chalcopyrite BeSiAs2
functional: HSE06
E_f: -0.29 eV per atom

Ca2Te3O8 (space group C2/c)
functional: HSE06
E_f: -1.76 eV per atom

RbB2F7 (space group Cm)
functional: r2SCAN+rVV10
E_f: -3.15 eV per atom

CdZnGa4O8 (space group F-43m)
functional: LDA
E_f: -2.08 eV per atom